Ga3PdSc6 (P2_1/m) was studied in r²SCAN, where its magnetic moment equals 1.57 μB per formula unit.
GdAl2Ge2 (P-3m1) was studied in r²SCAN (remark: the magnetic order is undecided), where its net magnetic moment equals 7.17 μB per formula unit.
Within r²SCAN, Co3La8Pt (P1) is found to have a net magnetic moment per formula unit of 0.00 μB.
Within HSE, rhombohedral bismuth ferrite is found to have a magnetic moment per formula unit of 0.00 μB.
Within HSE, tantalum pentoxide (Ta2O5) (Pnma) is found to have a total magnetic moment of 0.00 μB per formula unit.
Within r²SCAN, Mn4Nb2O9 (P-3c1) is found to have a total spin moment of 0.00 μB per formula unit.
Within PW91, ZnCo3C (Pm-3m) (remark: other calculations of this phase find no net moment) is found to have a total magnetic moment of 1.09 μB/formula unit.
Within GGA-PBE, Bi9Ca2Cu2Pr7 (P-3) (remark: 4f moments left out) is found to have a magnetic moment of 0.00 μB/formula unit.
Within r²SCAN, MgPtRuSn (Pmmm) is found to have a magnetic moment per formula unit of 0.10 μB.
Within r²SCAN+rVV10, Ba3Li16Te11 (P4/mmm) is found to have a magnetic moment per formula unit of 0.00 μB.
Within r²SCAN+rVV10, CdF6Pt (R-3) is found to have a total spin moment of 0.00 μB per formula unit.
BaCd2Cl6 (P-31m) was studied in r²SCAN, where its magnetic moment equals 0.00 μB per formula unit.
Ta4Mn2Zn13 (P4mm) was studied in r²SCAN (remark: the magnetic order is undecided), where its magnetic moment per formula unit equals 0.00 μB.
Within r²SCAN+U, BeCr12GeO21 (R-3) is found to have a net moment per formula unit of 0.00 μB.
Br3NaSr (Cmcm) was studied in r²SCAN, where its magnetic moment per formula unit equals 0.00 μB.
Within r²SCAN+rVV10, GeIn2S (Cmcm) is found to have a magnetic moment of 0.00 μB per formula unit.